{"compound": "Cs2Cu2AuI6", "space_group": "C2/m, #12", "method": "r²SCAN+rVV10", "separation of the two highest valence bands in the VBM spin channel [eV]": 0.20}
{"compound": "LiNiIrF6", "space_group": "P4_2nm, #102", "method": "r²SCAN+U", "separation of the two highest valence bands in the VBM spin channel [eV]": 0.00}